Nb1 Ti1 (space group No. 221) was studied in r²SCAN, where its density equals 6.60 g/cm³, its energy above competing phases equals 89 meV/atom, its cohesive energy equals 5.47 eV/atom and its states at Fermi level equals 1.33 per eV per atom.

La2 Ni14 Si3 (space group No. 166) was studied in r²SCAN, where its density equals 8.18 g/cm³, its energy above competing phases equals 21 meV/atom, its cohesive energy equals 5.00 eV/atom and its states at Fermi level equals 0.75 per eV per atom.

NaAuO2 (space group C2/m) was studied in r2SCAN+rVV10, where its density equals 8.03 g/cm³ and its cohesive energy equals 3.58 eV/atom.

Within r2SCAN+rVV10, Ge1 Mn1 Te2 (space group No. 123) is found to have a density of 6.31 g/cm³, an energy above competing phases of 42 meV/atom, a cohesive energy of 3.40 eV/atom and a states at Fermi level of 0.00 per eV per atom.

B4 Mo3 Ta2 (space group No. 187) was studied in GGA-PBE, where its density equals 11.20 g/cm³, its energy above competing phases equals 65 meV/atom, its cohesive energy equals 7.25 eV/atom and its states at Fermi level equals 0.41 per eV per atom.

C2 Re1 Sc2 (space group No. 12) was studied in r2SCAN+rVV10, where its density equals 7.21 g/cm³, its energy above competing phases equals 61 meV/atom, its cohesive energy equals 6.93 eV/atom and its states at Fermi level equals 0.38 per eV per atom.

Within r2SCAN+U, F12 Fe2 Li3 Pd1 (space group No. 109) is found to have a density of 3.88 g/cm³ and an energy above competing phases of 18 meV/atom.

Within r²SCAN, DyWN2 (space group C2/m) is found to have a density of 10.30 g/cm³, an energy above competing phases of 486 meV/atom and a states at Fermi level of 0.06 per eV per atom.

K2 S3 Sb1 Tl1 (space group No. 198) was studied in GGA-PBEsol, where its density equals 4.06 g/cm³.

Within r²SCAN, Cu(HCO2)2 (space group P21/c) is found to have a density of 2.56 g/cm³, an energy above competing phases of 160 meV/atom and a cohesive energy of 4.78 eV/atom.

Within r2SCAN+D4, F3 N1 O3 S1 (space group No. 1) is found to have a density of 2.28 g/cm³.

Within r²SCAN, lithium indium diselenide (space group No. 21) (non-spin-polarized) is found to have a density of 4.44 g/cm³ and a cohesive energy of 3.31 eV/atom. When LiInSe2 (orthorhombic, Pna21) is measured, the density is 4.47 g/cm³.

Cl5 K3 V1 (space group No. 193) was studied in r2SCAN+rVV10, where its density equals 2.56 g/cm³, its energy above competing phases equals 54 meV/atom and its cohesive energy equals 3.66 eV/atom.

As4 Cl12 O4 (space group No. 2) was studied in r2SCAN+D4, where its density equals 2.80 g/cm³.

LiTiP2S6 (space group C2) was studied in r2SCAN+rVV10, where its density equals 2.54 g/cm³, its energy above competing phases equals 16 meV/atom and its cohesive energy equals 4.06 eV/atom.

Within r²SCAN, Ba2 In1 Se5 Y1 (space group No. 36) is found to have a density of 5.30 g/cm³, an energy above competing phases of -4 meV/atom and a cohesive energy of 4.51 eV/atom.